At the r2SCAN+rVV10 level, tetradymite-type Bi₂SeTe₂ [R-3m, No. 166] shows a density of 7.56 g/cm³, an energy above competing phases of -12 meV/atom and a cohesive energy of 2.91 eV/atom. Experiment gives it a density of 8.08 g/cm³ (kawazulite, calculated from X-ray cell).

At the r2SCAN level, F₆SrTi [R-3, No. 148] shows a density of 3.05 g/cm³, an energy above competing phases of 13 meV/atom and a cohesive energy of 5.38 eV/atom.

According to r2SCAN+rVV10, BiFMg₂Se₃ [P-1, No. 2] has a density of 5.66 g/cm³, an energy above competing phases of 60 meV/atom and a cohesive energy of 3.73 eV/atom.

According to r2SCAN+rVV10, LiNbRb₂S₄ [P-1, No. 2] has a density of 2.98 g/cm³, an energy above competing phases of -5 meV/atom and a cohesive energy of 4.23 eV/atom.

According to r2SCAN+rVV10, AlNaP₂Sn [R3m, No. 160] has a density of 3.29 g/cm³ and a cohesive energy of 3.60 eV/atom.

According to r2SCAN+rVV10, amorphous hafnium lanthanum zirconium oxynitride (Hf₀.₅₁La₀.₃₇Zr₀.₁₂O₀.₇₉₇N₀.₆₇₉) (remark: a learned potential made the glass) has a density of 7.880 g/cm³, a Young's modulus of 115.579 GPa, a mean coordination of the cations of 5.860, a mean bond length of 2.289 Å and a formation energy of -2.747 eV/atom.

At the r2SCAN level, Cd₃Ga₂Li₃Nb₄O₈ [P-3m1, No. 164] shows a density of 6.58 g/cm³, a cohesive energy of 5.06 eV/atom and a states at Fermi level of 0.076 per eV per atom.

At the r2SCAN level, C₁₉Ti₁₂W₁₆ [R3m, No. 160] shows a density of 11.62 g/cm³, an energy above competing phases of 33 meV/atom, a cohesive energy of 7.53 eV/atom and a states at Fermi level of 0.33 per eV per atom.